Simulation summary

Formula & Symmetry & Theory & Unit cell volume (Z = 1) [Å³] \\
\hline
Ba1 Si2 & P6/mmm & PBEsol & 73.03 \\